DFT results

Rb6V3Br14 (space group P3) by r2SCAN+U+rVV10 → net magnetisation 7.00 μB per formula unit
Bi2SnTe4 (space group R-3m, no. 166) by vdW-DF3-opt2 → net magnetisation 0.00 μB per formula unit
Ag2S (space group Cmcm) by r²SCAN → net magnetisation 0.00 μB per formula unit
Hg2OCl (space group P-1, no. 2) by r2SCAN+rVV10 → net magnetisation 0.00 μB per formula unit
MnNi6Mg (space group P-6m2, no. 187) by GGA-PBEsol (remark: another spin order may be lower) → net magnetisation 5.58 μB per formula unit
NiAs-type chromium monotelluride by GGA-PBE → net magnetisation 3.86 μB per formula unit
FePt6Pd (space group P4/mmm, no. 123) by LDA → net magnetisation 4.31 μB per formula unit
Au4Br3Cl (space group Imm2, no. 44) by r2SCAN+D4 → net magnetisation 0.00 μB per formula unit
PaPtZn2 (space group Fm-3m) by r²SCAN → net magnetisation 0.00 μB per formula unit
gamma-tellurium dioxide by r²SCAN → net magnetisation 0.00 μB per formula unit
MnFePt6 (space group P4/mmm) by SCAN → net magnetisation 9.25 μB per formula unit
Co2Ni2GeSi3 (space group Fmm2, no. 42) by HSE (remark: another spin order may be lower) → net magnetisation 1.18 μB per formula unit
Be3BN3 (space group R3m) by r²SCAN → net magnetisation 0.00 μB per formula unit
KCuPO4 (potassium copper phosphate) (space group Pbca, no. 61) by r²SCAN → net magnetisation 0.00 μB per formula unit
SrFe2AsP (space group I4mm) by r²SCAN → net magnetisation 0.00 μB per formula unit
CdMnO2 (space group P3m1) by GGA-PBEsol (remark: other calculations of this phase find no net moment) → net magnetisation 4.91 μB per formula unit
CuGePS (space group Pca2_1, no. 29) by r²SCAN → net magnetisation 0.00 μB per formula unit
CsKMgPb (space group P4/nmm, no. 129) by r²SCAN → net magnetisation 0.00 μB per formula unit
Cr3Si (space group Fm-3m) by MS2 (remark: doubtful; another spin order may be lower) → net magnetisation 2.00 μB per formula unit
Tm2ZrNi2 (space group Pnnm, no. 58) by r²SCAN (remark: 4f moments left out) → net magnetisation 0.00 μB per formula unit
SrRuO3 (SRO) (space group R-3c, no. 167) by r²SCAN → net magnetisation 2.0 μB per formula unit
Na4CeY3Se8 (space group R-3m, no. 166) by r2SCAN+rVV10 → net magnetisation 0.00 μB per formula unit
BeWN2 (space group P3m1) by r²SCAN → net magnetisation 0.00 μB per formula unit
ScFe2 (space group I4/mmm) by r²SCAN → net magnetisation 5.20 μB per formula unit
KFeCl4 (potassium tetrachloroferrate(III)) (space group I-4, no. 82) by r2SCAN+U (remark: the magnetic order is undecided) → net magnetisation 5.00 μB per formula unit
VSi2O6 (space group C2/c) by r2SCAN+U (remark: the magnetic order is undecided) → net magnetisation 1.00 μB per formula unit
MnTi2O5 (space group Cc, no. 9) by r2SCAN+U → net magnetisation 0.00 μB per formula unit
CaInMnF6 (space group P312, no. 149) by GGA-PBEsol (remark: another spin order may be lower) → net magnetisation 4.00 μB per formula unit
MgIn2GeO6 (space group R3, no. 146) by r²SCAN → net magnetisation 0.00 μB per formula unit
K3SeS2 (space group P31m, no. 157) by r2SCAN+rVV10 → net magnetisation 0.00 μB per formula unit
Ra2LaOsO6 (space group Fm-3m, no. 225) by r2SCAN+rVV10 (remark: not the ground state) → net magnetisation 3.0 μB per formula unit
CoNiCu2 (space group Pmm2, no. 25) by r²SCAN (remark: another spin order may be lower) → net magnetisation 2.24 μB per formula unit